Calculated properties

* P63/mmc MoTe2(0001) on I-42d AgAlTe2(101): r2SCAN+rVV10 ideal work of separation (W_sep) 0.22 J/m^2, shortest nearest-neighbour distance across the interface 3.36 angstrom, interface dipole barrier -0.12 eV